DFT results

EAM (force field) predicts that triclinic PdPt3Fe4 [P-1] has a unit-cell volume (Z = 1) of 103.3 Å³. HISS predicts that tetragonal ScZn2LiSe4 [I-42m] has a cell volume (Z = 2) of 388.3 Å³. r²SCAN0 predicts that Hf2Au [I4/mmm] has a unit-cell volume (6 atoms) of 122.0 Å³. DFT-r2SCAN predicts that rhombohedral SnNi5 [R32] has a unit-cell volume (hexagonal axes) of 213.4 Å³ and a number of formula units Z of 3. DFT-r2SCAN gives tetragonal W3Nb2 [I4/mmm] a cell volume V of 166.3 Å³, a number of formula units Z of 2 and a volume per atom of 16.63 Å³. r²SCAN+rVV10 gives tetragonal GeTeS [I4/mmm] a volume of the unit cell of 326.8 Å³, a number of formula units Z of 4 and a volume per atom of 27.23 Å³. DFT-PBEsol predicts that Rb4Sr4AsPBi2 [I4mm] has a cell volume of 999.6 Å³, a number of formula units Z of 2 and a volume per atom of 41.65 Å³. r²SCAN+rVV10 predicts that rhombohedral Al2Mg3Se6 [R3] has a volume of the conventional unit cell (hexagonal axes, Z = 3) of 859.6 Å³. DFT-r2SCAN predicts that orthorhombic GaAg4Y2Si3 [Amm2] has a cell volume V (20 atoms) of 372.6 Å³. r²SCAN+U predicts that HfTiF6 [R-3m] has a volume of the unit cell (hexagonal axes) of 421.2 Å³, a number of atoms in the cell of 24 and a volume per atom of 17.55 Å³. GAM gives tetragonal ZnCd2MgS4 [P-42m] a unit cell volume (8 atoms) of 193.9 Å³. r²SCAN+rVV10 gives FeTa2Te6 [C2/m] a cell volume (Z = 4) of 972.0 Å³ and a volume per atom of 27.00 Å³. r²SCAN+rVV10 predicts that tetragonal ZnMgO2 [P-4m2] has a unit-cell volume of 46.85 Å³, a number of formula units Z of 1 and a volume per atom of 11.71 Å³. r²SCAN+U predicts that orthorhombic V2PtZnO8 [Pnnm] has a unit cell volume (24 atoms) of 291.8 Å³. DFT-r2SCAN gives AlB2P2Sb [P3m1] a cell volume (6 atoms) of 100.9 Å³. DFT-PBEsol predicts that WIr3Co2 [C2/m] has a unit cell volume of 158.4 Å³ and a number of atoms in the cell of 12. DFT-HSE06 predicts that Rb2CdSbH [P21/m] has a unit cell volume of 352.6 Å³ and a number of atoms in the cell of 10. AM05 predicts that triclinic Nb2Tl4S11 [P-1] has a cell volume (Z = 2) of 911.5 Å³ and a volume per atom of 26.81 Å³. DFT-r2SCAN predicts that hexagonal Bi2TlAu3 [P-6m2] has a volume of the unit cell of 155.1 Å³ and a number of formula units Z of 1. MACE-MPA-0 (machine-learned potential) predicts that ZnS [R3m] has a unit-cell volume (hexagonal axes, Z = 12) of 485.7 Å³. DFT-r2SCAN predicts that hexagonal GaAu [P63/mmc] has a cell volume (4 atoms) of 74.77 Å³. DFT-r2SCAN predicts that hexagonal NiCaAs [P63/mmc] has a unit cell volume (Z = 2) of 115.8 Å³. revTPSS predicts that orthorhombic Bi3CsSe5 [Pnma] has a cell volume (36 atoms) of 1196 Å³. DFT-PBE predicts that trigonal Zn2CdMg3Te6 [P3m1] has a unit cell volume of 397.2 Å³, a number of atoms in the cell of 12 and a volume per atom of 33.10 Å³. DFT-r2SCAN gives monoclinic Ga5Pd13 [C2/m] a unit cell volume of 528.5 Å³ and a number of atoms in the cell of 36. DFT-PBEsol gives hexagonal Al6Zn2Fe [P-62m] a cell volume (Z = 1) of 132.0 Å³. DFT-PBE predicts that trigonal Zn2SrSb2 [P-3m1] has a unit cell volume (Z = 1) of 138.6 Å³. DFT-PBEsol gives orthorhombic AgNiCaSi2 [F222] a cell volume V (Z = 4) of 334.0 Å³. DFT-r2SCAN predicts that tetragonal KNaCmTaO5 [P4/nmm] has a cell volume V of 269.6 Å³, a number of atoms in the cell of 18 and a volume per atom of 14.98 Å³. rev-vdW-DF2 predicts that PbSnTe2 [P21/m] (remark: doubtful: it relaxed to a cell whose proportions differ from the given one's by over 8%) has a unit cell volume (Z = 2) of 267.4 Å³ and a volume per atom of 33.43 Å³. DFT-HSE06 predicts that rhombohedral MgCsN3O6 [R3] has a unit cell volume (hexagonal axes, 33 atoms) of 465.2 Å³ and a volume per atom of 14.10 Å³. PET-OMat-S (machine-learned potential) predicts that tetragonal Cd4YPO4 [P4/mmm] has a unit-cell volume (Z = 1) of 170.0 Å³ and a volume per atom of 17.00 Å³.